With r²SCAN+U, we obtain for orthorhombic Ca2AlCrO5 (Ima2) a spontaneous electric polarisation (P_s) of 38.6 μC/cm², an upper limit of the energy barrier to polarisation reversal of 102 meV atom⁻¹, an upper bound on the polar well depth of 102 meV atom⁻¹, an intrinsic coercive field E_c (upper bound) of 57.2 MV/cm and an energy of the nonpolar reference structure relative to the polar phase of 102 meV atom⁻¹.